Calculated properties

r²SCAN gives LaSb3S6 (P21/c) a net moment of 0.00 μB/formula unit.
r²SCAN gives Tb2SiO4Se (Pbcm) (remark: 4f moments left out) a total spin moment per formula unit of 0.00 μB.
r2SCAN+rVV10 gives ScO(OH) (Cmc21) a magnetic moment of 0.00 μB/formula unit.
r2SCAN+U gives Mg2CoV2O8 (magnesium cobalt vanadium oxide) (Cmce) a net magnetic moment of 3.00 μB/formula unit.
r²SCAN predicts that MnInAl intermetallic (P4_2/mmc) (remark: not the ground state) has a total magnetic moment of 2.86 μB/formula unit.
r2SCAN+rVV10 gives Lu2SnTe4 (lutetium tin telluride) (Pnma) a magnetic moment of 0.00 μB/formula unit.
HSE12 predicts that Co2Pt3Cu intermetallic (P4/mmm) has a magnetic moment of 5.46 μB/formula unit.
r²SCAN predicts that SrCaH4 (strontium calcium hydride) (P2_1/m) has a total magnetic moment of 0.00 μB per formula unit.
PBEsol gives BaVS3 (barium vanadium sulfide) (P6_3/mmc) a total magnetic moment per formula unit of 0.65 μB.
r²SCAN gives TaGe9 (tantalum germanide) (I-4) a net moment per formula unit of 0.99 μB.
TASK predicts that MnGa2O4 (manganese gallium oxide) (P-3m1) (remark: not the ground state) has a total spin moment per formula unit of 4.93 μB.
WC gives VCo2Pb (Fm-3m) (remark: another spin order may be lower) a net magnetic moment of 2.95 μB/formula unit.
r2SCAN+rVV10 gives Tl2AsF5 (Fmm2) a magnetic moment per formula unit of 0.00 μB.
r²SCAN gives EuHCl (P4/nmm) a total spin moment of 7.00 μB/formula unit.
SCAN predicts that InFeO3 (indium iron oxide) (P6_3/mmc) (remark: other calculations of this phase find no net moment) has a total spin moment per formula unit of 4.80 μB.
r²SCAN gives GdLaO2Cl2 (P4mm) a total magnetic moment of 0.00 μB per formula unit.
r2SCAN+rVV10 gives CsHg4P3 (cesium mercury phosphide) (P4/mmm) a total spin moment per formula unit of 0.00 μB.
r2SCAN+U gives ScVCl2F4 (P1) (remark: the magnetic order is undecided) a magnetic moment per formula unit of 2.0 μB.
r²SCAN gives Cr3Mn3P2 (chromium manganese phosphide) (C2) a net moment of 0.00 μB/formula unit.
r²SCAN predicts that Pd4Pt8Te5 (palladium platinum telluride) (I4/mmm) has a magnetic moment of 0.00 μB/formula unit.
rev-vdW-DF2 predicts that Ga8TlBr8Cl7 (P1) has a net magnetic moment of 0.00 μB per formula unit.
v2-sregTM gives Co2Gd2Si3Ge3 (C2) (remark: another spin order may be lower) a net moment per formula unit of 13.79 μB.
r²SCAN predicts that Pd2ScO4 (palladium scandium oxide) (I4_1/a) has a total spin moment of 0.00 μB/formula unit.
r²SCAN gives Zr6N (P-31m) a total magnetic moment per formula unit of 0.00 μB.
PBEsol gives Ti2ReIr2CoAl2 (P-4m2) a magnetic moment of 0.11 μB per formula unit.
r²SCAN gives Tb4Zn3Al intermetallic (Pmmm) (remark: 4f moments left out) a total spin moment of 0.00 μB/formula unit.
PW91 gives FeCoPd (P3m1) (remark: another spin order may be lower) a total magnetic moment of 4.66 μB/formula unit.
r2SCAN+U gives Ni3MnO6 (nickel manganese oxide) (R3) a total moment μ_tot of 1.0 μB per formula unit.
PBEsol gives TiCoRhCu intermetallic (F-43m) (remark: another spin order may be lower) a magnetic moment per formula unit of 0.51 μB.
r²SCAN predicts that Ba2SrIrO6 (barium strontium iridium oxide) (Fm-3m) has a total magnetic moment per formula unit of 0.00 μ_B.
SCAN gives FeCaSrBeO6 (F-43m) (remark: another spin order may be lower) a magnetic moment per formula unit of 4.0 μB.
r²SCAN gives TiC (titanium carbide) (P6_3/mmc) a total moment μ_tot of 0.00 μB per formula unit.